Calculated properties

| compound | space group | system | functional | result |
|---|---|---|---|---|
| Ruddlesden–Popper Sr3Ti2O7 | - | at 300 K | DFT-r2SCAN | lattice thermal conductivity along the a axis 5.7 W/m-K; lattice contribution to the b-axis thermal conductivity 5.7 W/m-K; c-axis lattice thermal conductivity 2.9 W/m-K |
| orthorhombic Ba2MnN3 | Cmce | - | DFT-r2SCAN | Néel point 57 K; T_ord (mean field) 194 K; Weiss constant θ -229 K; total magnon bandwidth W_mag 53 meV; maximum magnon velocity v_max 23 km/s; min. magnon speed 7.8 km/s |
| tetragonal SrRhPdSb2 | P4/nmm | - | DFT-r2SCAN | DOS at the Fermi level 0.55 per eV per atom |
| FeCl2 | - | nanosheet | DFT-PBEsol | avg. NN distance rNN 2.429 Å; thickness d from the bottommost to the topmost atom 2.810 Å; a 3.432 Å; avg. NN distance at the Fe site (4 neighbors) 2.429 Å |